Simulation summary

[r²SCAN] LaAuAl (P-6m2): interband contribution to ε2 at 0.5 eV = 63, interband contribution to ε2 at 0.75 eV = 43, interband contribution to ε2 at 1 eV = 32, interband contribution to ε2 at 1.25 eV = 19, interband contribution to ε2 at 1.5 eV = 27, interband contribution to ε2 at 2 eV = 13
[r²SCAN] TbIr2B2 (No. 70): interband contribution to ε2 at 3 eV = 13, interband contribution to ε2 at 5 eV = 8.2
[r²SCAN] ZrTiAl (No. 194): interband contribution to ε2 at 3 eV = 18, interband contribution to ε2 at 5 eV = 5.8
[r²SCAN] BaIrSi2 (No. 166): interband contribution to ε2 at 0.5 eV = 46, interband contribution to ε2 at 0.75 eV = 33, interband contribution to ε2 at 1 eV = 30, interband contribution to ε2 at 1.25 eV = 20, interband contribution to ε2 at 1.5 eV = 11, interband contribution to ε2 at 2 eV = 6.8
[r²SCAN] ordered ScHf0.5Zr0.5 (No. 25): interband contribution to ε2 at 3 eV = 12, interband contribution to ε2 at 5 eV = 5.6
[r²SCAN] ordered Zr0.5Ti0.5Ga (No. 123): interband contribution to ε2 at 0.5 eV = 55, interband contribution to ε2 at 0.75 eV = 41, interband contribution to ε2 at 1 eV = 30, interband contribution to ε2 at 1.25 eV = 27, interband contribution to ε2 at 1.5 eV = 22, interband contribution to ε2 at 2 eV = 17
[r2SCAN+rVV10] Bi2SbTe (No. 166): interband contribution to ε2 at 3 eV = 2.8, interband contribution to ε2 at 5 eV = 0.76
[r²SCAN] InGa3 (Fm-3m): interband contribution to ε2 at 0.5 eV = 128, interband contribution to ε2 at 0.75 eV = 57, interband contribution to ε2 at 1 eV = 79, interband contribution to ε2 at 1.25 eV = 68, interband contribution to ε2 at 1.5 eV = 32, interband contribution to ε2 at 2 eV = 11
[r2SCAN+rVV10] La6SnS5 (C2/m): interband contribution to ε2 at 0.5 eV = 39, interband contribution to ε2 at 0.75 eV = 12, interband contribution to ε2 at 1 eV = 5.4, interband contribution to ε2 at 1.25 eV = 3.5, interband contribution to ε2 at 1.5 eV = 5.6, interband contribution to ε2 at 2 eV = 6.4
[r²SCAN] La2Rh2Pd (No. 71): interband contribution to ε2 at 3 eV = 18, interband contribution to ε2 at 5 eV = 8.5
[r²SCAN] W3Ir5 (No. 65): interband contribution to ε2 at 3 eV = 28, interband contribution to ε2 at 5 eV = 15
[r²SCAN] Ca6Al2NF (No. 225): interband contribution to ε2 at 3 eV = 15, interband contribution to ε2 at 5 eV = 4.6
[r²SCAN] LaPt2As2 (No. 129): interband contribution to ε2 at 3 eV = 12, interband contribution to ε2 at 5 eV = 8.6
[r2SCAN+rVV10] AgIrTe4 (No. 10): interband contribution to ε2 at 3 eV = 16, interband contribution to ε2 at 5 eV = 7.1
[r2SCAN+rVV10] VRuBi (P4/nmm): interband contribution to ε2 at 3 eV = 28, interband contribution to ε2 at 5 eV = 11
[r²SCAN] La5In2Si (No. 55): interband contribution to ε2 at 0.5 eV = 61, interband contribution to ε2 at 0.75 eV = 44, interband contribution to ε2 at 1 eV = 43, interband contribution to ε2 at 1.25 eV = 31, interband contribution to ε2 at 1.5 eV = 26, interband contribution to ε2 at 2 eV = 21
[r²SCAN] HfTa2Ru (No. 71): interband contribution to ε2 at 3 eV = 22, interband contribution to ε2 at 5 eV = 12
[r²SCAN] Ba3Zn4Sn4 (No. 71): interband contribution to ε2 at 3 eV = 13, interband contribution to ε2 at 5 eV = 5.9
[r²SCAN] Sc3Ir2PdSn3 (No. 189): interband contribution to ε2 at 3 eV = 20, interband contribution to ε2 at 5 eV = 10
[r²SCAN] TbRhSn (No. 189): interband contribution to ε2 at 0.5 eV = 36, interband contribution to ε2 at 0.75 eV = 17, interband contribution to ε2 at 1 eV = 18, interband contribution to ε2 at 1.25 eV = 16, interband contribution to ε2 at 1.5 eV = 20, interband contribution to ε2 at 2 eV = 18
[r²SCAN] Zn4Ga (C2/m): interband contribution to ε2 at 3 eV = 16, interband contribution to ε2 at 5 eV = 2.0
[r2SCAN+rVV10] Cs3Tl2Br7 (No. 139): interband contribution to ε2 at 3 eV = 1.2, interband contribution to ε2 at 5 eV = 0.82
[r²SCAN] LaNiPdSbAs (No. 129): interband contribution to ε2 at 0.5 eV = 48, interband contribution to ε2 at 0.75 eV = 42, interband contribution to ε2 at 1 eV = 36, interband contribution to ε2 at 1.25 eV = 22, interband contribution to ε2 at 1.5 eV = 16, interband contribution to ε2 at 2 eV = 14
[r²SCAN] La2IrZn2 (No. 12): interband contribution to ε2 at 0.5 eV = 71, interband contribution to ε2 at 0.75 eV = 48, interband contribution to ε2 at 1 eV = 38, interband contribution to ε2 at 1.25 eV = 31, interband contribution to ε2 at 1.5 eV = 26, interband contribution to ε2 at 2 eV = 14
[r²SCAN] Li6CdTl5 (Immm): interband contribution to ε2 at 3 eV = 3.0, interband contribution to ε2 at 5 eV = 3.9
[r²SCAN] LaV2Al20 (No. 227): interband contribution to ε2 at 0.5 eV = 142, interband contribution to ε2 at 0.75 eV = 131, interband contribution to ε2 at 1 eV = 98, interband contribution to ε2 at 1.25 eV = 64, interband contribution to ε2 at 1.5 eV = 43, interband contribution to ε2 at 2 eV = 25
[r²SCAN] In2Sn5 (No. 166): interband contribution to ε2 at 3 eV = 5.5, interband contribution to ε2 at 5 eV = 1.3
[r²SCAN] Sc4NiRh2Pd (R-3m): interband contribution to ε2 at 0.5 eV = 81, interband contribution to ε2 at 0.75 eV = 28, interband contribution to ε2 at 1 eV = 12, interband contribution to ε2 at 1.25 eV = 9.0, interband contribution to ε2 at 1.5 eV = 9.5, interband contribution to ε2 at 2 eV = 7.7
[r2SCAN+rVV10] In6SnBi4 (No. 187): interband contribution to ε2 at 3 eV = 11, interband contribution to ε2 at 5 eV = 2.5
[r²SCAN] Pt9ZnGa2 (No. 123): interband contribution to ε2 at 3 eV = 15, interband contribution to ε2 at 5 eV = 5.9
[r²SCAN] Er3Pd20P6 (No. 225): interband contribution to ε2 at 3 eV = 11, interband contribution to ε2 at 5 eV = 6.6
[r2SCAN+rVV10] NiPtBi (No. 164): interband contribution to ε2 at 0.5 eV = 76, interband contribution to ε2 at 0.75 eV = 64, interband contribution to ε2 at 1 eV = 50, interband contribution to ε2 at 1.25 eV = 42, interband contribution to ε2 at 1.5 eV = 30, interband contribution to ε2 at 2 eV = 21